{"formula": "Pd₈Sc", "sg": "C2/m", "xc": "r2SCAN", "unit-cell volume [Å³]": 274.5, "number of formula units Z": 2}
{"formula": "YbSiBr₆", "sg": "P-1", "xc": "r2SCAN+rVV10", "unit-cell volume [Å³]": 1140, "number of atoms in the cell": 32}
{"formula": "CdZn2PBr3", "sg": "Pm", "xc": "r2SCAN", "unit-cell volume [Å³]": 194.6, "number of atoms in the cell": 7}
{"formula": "trigonal rubidium hexafluorogermanate", "xc": "PBE0", "unit-cell volume [Å³]": 148.0, "number of atoms in the cell": 9}
{"formula": "AlW₃C₂", "sg": "P6₃/mmc", "xc": "PBE", "unit-cell volume [Å³]": 150.2, "number of formula units Z": 2}
{"formula": "Ag₂CuPt", "sg": "P4mm", "xc": "r2SCAN+SOC", "unit-cell volume (Z = 1) [Å³]": 60.94}
{"formula": "Ga₂Zr₅C₃", "sg": "R-3m", "xc": "PBEsol", "unit-cell volume (hexagonal axes, 30 atoms) [Å³]": 475.8}
{"formula": "CuBa₂TeO₆", "sg": "I4/mmm", "xc": "r2SCAN+U", "unit-cell volume (Z = 2) [Å³]": 272.4, "volume per atom [Å³]": 13.62}
{"formula": "Al₃CuAg", "sg": "P3m1", "xc": "EAM (force field)", "unit-cell volume (5 atoms) [Å³]": 85.84}
{"formula": "MoMgS₄", "sg": "P-42m", "xc": "vdW-DF3-opt2", "unit-cell volume (6 atoms) [Å³]": 152.2, "volume per atom [Å³]": 25.36}
{"formula": "Ga₃SbBi₂", "sg": "P3m1", "xc": "PBE", "unit-cell volume [Å³]": 196.1, "number of atoms in the cell": 6}
{"formula": "In2BiSbS2", "sg": "Cm", "xc": "HSE06+D3(BJ)", "unit-cell volume [Å³]": 328.4, "number of formula units Z": 2}
{"formula": "cubic BAs", "sg": "F-43m", "xc": "rev-vdW-DF2", "unit-cell volume (Z = 4) [Å³]": 110.2, "volume per atom [Å³]": 13.78}
{"formula": "BaSn2O3", "sg": "C2/c", "xc": "MACE-MPA-0 (machine-learned potential)", "unit-cell volume (24 atoms) [Å³]": 531.0, "volume per atom [Å³]": 22.12}
{"formula": "Sn3PtS4Se4", "sg": "P3m1", "xc": "HSE06+D3(BJ)", "unit-cell volume [Å³]": 262.8, "number of atoms in the cell": 12}
{"formula": "CaSr₃Ba₄", "sg": "C2/m", "xc": "r2SCAN", "unit-cell volume (16 atoms) [Å³]": 964.6, "volume per atom [Å³]": 60.29}